triclinic CuSnF₆ (P1̄, #2)
functional: DFT-r2SCAN
cell volume (8 atoms): 104.6 Å³
volume per atom: 13.07 Å³

hexagonal Ti₅Nb₅Ge₆ (P6̄, #174)
functional: DFT-r2SCAN
unit-cell volume (16 atoms): 263.7 Å³
volume per atom: 16.48 Å³

Th3OsIr2Sn3 (P-62m)
functional: DFT-PBEsol
volume of the unit cell: 198.5 Å³
number of atoms in the cell: 9
volume per atom: 22.05 Å³

orthorhombic Li₂LaPd₂ (Fmmm, #69)
functional: optB88-vdW
unit cell volume: 392.7 Å³
number of atoms in the cell: 20
volume per atom: 19.63 Å³

orthorhombic K₂VI₃F (Immm, #71)
functional: DFT-PBEsol
volume of the unit cell: 427.3 Å³
number of atoms in the cell: 14

cubic PbTiO₃ (Pm3̄m, #221)
functional: DFT-PBE
unit cell volume (5 atoms): 62.56 Å³

orthorhombic CsAuO (Cmcm, #63)
functional: r²SCAN+rVV10
unit cell volume (12 atoms): 349.4 Å³
volume per atom: 29.12 Å³

orthorhombic Cu₂SnSTe₂ (Cmc2₁, #36)
functional: MACE-MPA-0 (machine-learned potential)
unit cell volume (24 atoms): 632.9 Å³
volume per atom: 26.37 Å³

RbMgSbBr6 (P312)
functional: DFT-HSE06
unit cell volume (9 atoms): 340.3 Å³

Ti3NbN4 (Pm-3m)
functional: DFT-PBE
volume of the conventional unit cell (8 atoms): 79.40 Å³
volume per atom: 9.926 Å³

orthorhombic Sr₃Zn₂ (Immm, #71)
functional: DFT-r2SCAN
unit cell volume (10 atoms): 368.5 Å³
volume per atom: 36.85 Å³

rhombohedral GeTiSe₃ (R3̄, #148)
functional: r²SCAN+D3(BJ)
cell volume (hexagonal axes, 30 atoms): 680.9 Å³

Sb3TeI4Cl3 (P3m1)
functional: vdW-DF3-opt2
conventional cell volume (11 atoms): 398.2 Å³

trigonal K₂ZnCoH₆ (P3̄m1, #164)
functional: DFT-HSE06
cell volume V: 130.9 Å³
number of formula units Z: 1

cubic TaGe (P2₁3, #198)
functional: DFT-r2SCAN
unit cell volume (8 atoms): 133.5 Å³
volume per atom: 16.69 Å³

Ti2Sn3S5Se5 (Cm)
functional: r²SCAN+D3(BJ)
cell volume V: 697.5 Å³
number of formula units Z: 2

monoclinic W₂ReS₅Te (Cm, #8)
functional: r²SCAN+D3(BJ)
unit cell volume (Z = 2): 350.8 Å³

VCu3 (Pm-3m)
functional: DFT-PBEsol
unit cell volume (4 atoms): 49.39 Å³

tetragonal BeZnSnPbAs₄ (I4̄, #82)
functional: vdW-DF2
unit-cell volume: 438.0 Å³
number of atoms in the cell: 16
volume per atom: 27.38 Å³

Ni2SSe (R-3m)
functional: DFT-PBE
unit cell volume (hexagonal axes): 171.6 Å³
number of formula units Z: 3
volume per atom: 14.30 Å³

TmHfN2 (Fd-3m)
functional: DFT-r2SCAN
unit cell volume (Z = 16): 795.5 Å³

tetragonal Ba₄SbTe₂Br (I4/mmm, #139)
functional: vdW-DF-cx
unit cell volume (16 atoms): 663.9 Å³

monoclinic PdBi (P2₁/c, #14)
functional: DFT-r2SCAN
cell volume (16 atoms): 342.7 Å³
volume per atom: 21.42 Å³

monoclinic CuFeS₂ (C2, #5)
functional: PET-OMat-S (machine-learned potential)
volume of the conventional unit cell (Z = 2): 141.9 Å³